{"formula": "LaCoGa", "sg": "Pnma", "case": "(101) surface", "xc": "DFT-r2SCAN", "remark": "on (101), with the saddle 0.28 eV below the gas", "r2SCAN activation energy for N2 dissociation from the gas phase [eV]": 0.00}